Simulation summary

Ni2IrPt (P4/mmm); r2SCAN; total spin moment: 0.00 μB/formula unit
Y2Mo2O7 (#227); WC; total spin moment: 4.00 μB/formula unit
VAlN2 (#115); optB88-vdW (remark: another spin order may be lower); total spin moment: 1.81 μB/formula unit
NaLi4CuAs2 (#186); r2SCAN; total spin moment: 0.00 μB/formula unit
Hg2ZnTe2Se (#44); r2SCAN; total spin moment: 0.00 μB/formula unit
MnCoAl4O8 (F-43m); HSE06 (remark: not the ground state); total spin moment: 8.00 μB/formula unit
CrFeZnGa (#99); PBE (remark: another spin order may be lower); total spin moment: 4.96 μB/formula unit
Cs2PdTe2 (Pmmn); r²SCAN+rVV10; total spin moment: 0.00 μB/formula unit
PtHfTe (#129); r2SCAN; total spin moment: 0.00 μB/formula unit
Pt5NiAs (#123); BEEF-vdW; total spin moment: 0.00 μB/formula unit
Hf2Nb2Mn6GaAl (#164); r2SCAN; total spin moment: 0.00 μB/formula unit
Pu2Pt2Pb (#127); HISS (remark: another spin order may be lower); total spin moment: 10.41 μB/formula unit